When a Ge5As2Te8(0001) slab in P-3m1, No. 164 (outermost layer Te, subsurface As) is calculated with r2SCAN+rVV10, the E_cleav is 21.9 meV Å⁻² and the azimuthally averaged tensile surface stress is 0.3 N/m.